formula, symmetry, theory, result
K2Te, Fm-3m, r2SCAN meta-GGA, unit cell volume (12 atoms) 547.8 Å³
wurtzite-stannite Li₂CdGeS₄, -, r2SCAN meta-GGA, unit cell volume 341.1 Å³; number of formula units Z 2
Ru, Im-3m, DFT (PBEsol), unit cell volume 27.60 Å³; number of atoms in the cell 2; volume per atom 13.80 Å³
SiGeO₂S₂, Cmmm, DFT (PBE), unit cell volume (12 atoms) 162.2 Å³; volume per atom 13.52 Å³
Ga₃AlN₄ (gallium aluminum nitride), Pm, DFT (PBE), unit cell volume 91.81 Å³; number of formula units Z 1
Cs2NaInCl6, Fm-3m, r2SCANh, unit cell volume 1176 Å³; number of formula units Z 4; volume per atom 29.40 Å³
BaSr₂MgO (barium strontium magnesium oxide), P4/mmm, WC, unit cell volume (5 atoms) 149.3 Å³
SrSn₃Se₄ (strontium tin selenide), Pm-3m, r2SCAN+rVV10, unit cell volume 222.1 Å³; number of atoms in the cell 8